First-principles data

[LDA] InAlGaAs3 (Cm, #8): conventional cell volume (Z = 4) = 574.8 Å³
[HSE06] LiAlSi (F-43m, #216): conventional cell volume = 206.0 Å³, number of formula units Z = 4, volume per atom = 17.17 Å³
[r2SCAN] CmIr2 (Fd-3m, #227): conventional cell volume (24 atoms) = 437.5 Å³
[PBE] Sr2Fe3Au6 (R-3c, #167): conventional cell volume (hexagonal axes, Z = 6) = 1347 Å³
[HSE06] Cs2TlI3 (Immm, #71): conventional cell volume (12 atoms) = 654.2 Å³
[rev-vdW-DF2] Sn4S3Se (Pmm2, #25): conventional cell volume = 198.5 Å³, number of formula units Z = 1
[r²SCAN+rVV10] AgInZrTe4 (P4/nmm, #129): conventional cell volume (Z = 2) = 411.5 Å³
[PBEsol] K2PtBr6 (P4/mnc, #128): conventional cell volume (18 atoms) = 533.3 Å³
[PBEsol] Na3TaSe3Te (Cmc21, #36): conventional cell volume (32 atoms) = 854.7 Å³, volume per atom = 26.71 Å³
[PET-OMAD-S+D3(BJ) (machine-learned potential)] rock-salt YN (Fm-3m, #225): conventional cell volume = 111.7 Å³, number of atoms in the cell = 8
[r²SCAN+U] Mg2MnO3 (P-3m1, #164): conventional cell volume = 118.2 Å³, number of formula units Z = 2
[SevenNet-l3i5 (machine-learned potential)] TlCu7O4 (C2/m, #12) (remark: doubtful: it relaxed to a cell whose proportions differ from the given one's by over 8%): conventional cell volume (24 atoms) = 341.7 Å³
[PBEsol] Ag3PSe4 (I-42m, #121): conventional cell volume (Z = 2) = 388.1 Å³
[MS1] AgMg2GaO4 (I-42m, #121): conventional cell volume (Z = 2) = 203.8 Å³
[SevenNet-l3i5+D3(BJ) (machine-learned potential)] Ca4Ag4Te4ICl3 (Cm, #8): conventional cell volume = 883.3 Å³, number of formula units Z = 2, volume per atom = 27.60 Å³
[r2SCAN] Ir2FeAl (Fm-3m): conventional cell volume (16 atoms) = 216.5 Å³